DFT-PBEsol predicts that Ag₃Te₄Ti (P4̄3m) has an enthalpy of formation of -0.2 eV atom⁻¹. r2SCAN+rVV10 predicts that GaI2 (R3c) has an enthalpy of formation of -0.5 eV atom⁻¹. r2SCAN+rVV10 predicts that ordered Cs₀.₅K₀.₅As (Amm2) has an enthalpy of formation of -0.5 eV atom⁻¹. DFT (r2SCAN) predicts that Ba4GaSi3 (Pmm2) has an enthalpy of formation of -0.5 eV atom⁻¹. DFT (LDA) predicts that LiO₂RbZn (C2/m) (remark: doubtful: it includes the strain energy of another functional's geometry) has an enthalpy of formation of -1.8 eV atom⁻¹. DFT (r2SCAN) predicts that Mg₂PdSi₂ (C2/m) has an enthalpy of formation of -0.4 eV atom⁻¹. DFT (r2SCAN) gives La₄RuSi (C2/c) an enthalpy of formation of -0.4 eV atom⁻¹. HSEsol predicts that Ba₃S₇Zr₂ (P4₂/mnm) has an enthalpy of formation of -2.1 eV atom⁻¹. DFT (r2SCAN) gives B₂Co₃Dy (P6/mmm) an enthalpy of formation of -0.4 eV atom⁻¹. r2SCAN+rVV10 gives Se₁₀VW₄ (R3m) an enthalpy of formation of -0.7 eV atom⁻¹. DFT (r2SCAN) predicts that Ca5InGa4 (P4/mmm) has an enthalpy of formation of -0.5 eV atom⁻¹. DFT (r2SCAN) gives CoCr₂Ir₈ (C2/m) an enthalpy of formation of -0.1 eV atom⁻¹. r2SCAN+rVV10 predicts that CsAsS (C2/m) has an enthalpy of formation of -0.9 eV atom⁻¹. vdW-DF3-opt2 predicts that 1T-TiSe2 (P-3m1) has an enthalpy of formation of -1.1 eV atom⁻¹. r2SCAN+D4 gives BiHf (P4/nmm) an enthalpy of formation of -0.2 eV atom⁻¹. r2SCAN+rVV10 gives Cu₃S₈ (R3̄) an enthalpy of formation of -0.1 eV atom⁻¹. DFT (r2SCAN) predicts that Be₂MgP₂ (P4̄m2) has an enthalpy of formation of -0.5 eV atom⁻¹. r2SCAN+rVV10 gives Ag₃CsLa₂S₅ (Cmcm) an enthalpy of formation of -1.5 eV atom⁻¹. r2SCAN+rVV10 predicts that MgAgAs-type BiNiPr has an enthalpy of formation of -0.7 eV atom⁻¹. DFT (r2SCAN) gives CoLi₃O₄ (Cmmm) (remark: not the ground state) an enthalpy of formation of -1.7 eV atom⁻¹. DFT (r2SCAN) predicts that AgAl₄Ca₂Cu₃ (P4̄m2) has an enthalpy of formation of -0.3 eV atom⁻¹. DFT (r2SCAN) gives C₂Cr₃Ge₂Ti (P3m1) an enthalpy of formation of -0.3 eV atom⁻¹. r2SCANh gives Bi₂Ca₃Te₆ (R3̄m) an enthalpy of formation of -1.2 eV atom⁻¹. r2SCAN+SOC gives Ba3Pt3AlZn2In3 (Cm) an enthalpy of formation of -0.7 eV atom⁻¹.